Computed values

r2SCAN run on cubic DyScNi4 (F-43m) (remark: 4f moments left out) finished: magnetic moment = 0.00 μB per formula unit
r2SCAN+U run on rhombohedral MnSn(BO3)2 (R-3) finished: magnetic moment = 0.00 μB/formula unit
r2SCAN run on tetragonal iron trigallide (P42/mnm) finished: magnetic moment = 0.00 μB/formula unit
PBE run on rhombohedral Co2Se3S12 (R3) finished: total spin moment = 0.00 μB/formula unit
r2SCAN run on orthorhombic EuCuGa2 (Cmcm) finished: magnetic moment per formula unit = 0.00 μB
r2SCAN run on orthorhombic HfV3N4 (Cmmm) (remark: doubtful; another spin order may be lower) finished: total spin moment = 1.95 μB per formula unit
r2SCAN+rVV10 run on rhombohedral yttrium oxychloride finished: total magnetic moment = 0.00 μB per formula unit
PBE run on cubic Lu3AuN (Pm-3m) finished: total spin moment per formula unit = 0.93 μB
r2SCAN run on orthorhombic HfNbTiO6 (Imm2) (remark: another spin order may be lower) finished: total spin moment per formula unit = 1.00 μB
PBEsol+SOC run on CrFe2Ni5 (I4/mmm) (remark: doubtful) finished: magnetic moment = 5.16 μB per formula unit
rMS-RPBEl run on tetragonal TiCo4Ge3 (I4/mmm) (remark: another spin order may be lower) finished: magnetic moment per formula unit = 3.74 μB
HSE06 run on monoclinic PbTi2O6 (C2/m) finished: net moment = 0.00 μB/formula unit
r2SCAN run on rhombohedral GdTlSe2 (R-3m) (remark: other calculations of this phase find no net moment) finished: total spin moment per formula unit = 7.00 μB
r2SCAN run on hexagonal GdZnIn (P63/mmc) finished: total spin moment per formula unit = 7.54 μB
r2SCAN run on orthorhombic SrIrSn2 (Cmcm) finished: net moment per formula unit = 0.00 μB
LDA (VWN) run on tetragonal Fe2ZnSi (P4/mmm) (remark: another spin order may be lower) finished: net moment per formula unit = 1.31 μB
r2SCAN run on tetragonal Li4IrO4 (I4/m) finished: magnetic moment per formula unit = 0.00 μB
r2SCAN run on rhombohedral LiPb2MnO6 (R3) finished: magnetic moment = 2.18 μB/formula unit
PBE run on cubic Fe3Ge (Pm-3m) finished: magnetic moment = 6.30 μB/formula unit
r2SCAN run on trigonal CsCaWReO8 (P3m1) finished: total spin moment = 0.00 μB/formula unit
PBE run on orthorhombic Sr2Ba2IrRhO8 (Amm2) (remark: another spin order may be lower) finished: total spin moment = 1.74 μB per formula unit
LDA run on hexagonal Sc2Mn3Fe (P63/mmc) finished: total magnetic moment = 1.11 μB per formula unit
r2SCAN+rVV10 run on Zn7BeSe8 (F-43m) finished: magnetic moment = 0.00 μB/formula unit
HSE06 run on orthorhombic K2Mg3SnP4 (C222) finished: net magnetic moment = 0.00 μB per formula unit